First-principles data

Task: estimate the r²SCAN result for monoclinic Sc2HfN (#12).
Answer: total spin moment 0.00 μB/formula unit

Task: estimate the PBEsol+SOC result for rhombohedral Sc3Ag3VTe8 (#166) (remark: another spin order may be lower).
Answer: net magnetic moment 1.69 μB per formula unit

Task: estimate the r²SCAN result for tetragonal Sc5Ni2Bi (#140).
Answer: magnetic moment 1.1 μB per formula unit

Task: estimate the r²SCAN result for tetragonal Hf2NiAg3 (#99) (remark: doubtful: a missing or small moment may come from starting with too little spin, or none).
Answer: magnetic moment per formula unit 0.00 μB

Q: What does r²SCAN give for orthorhombic Fe2AlIrO6 (#58)?
A: The total magnetic moment is 0.00 μB/formula unit.

Task: estimate the TM result for hexagonal FeGe (remark: other calculations of this phase find no net moment).
Answer: net moment 1.40 μB/formula unit

Q: What does r²SCAN give for cubic Gd3In (#221)?
A: The magnetic moment is 23.31 μB per formula unit.

Task: estimate the r²SCAN result for YCo5 (P6/mmm).
Answer: magnetic moment 7.94 μB/formula unit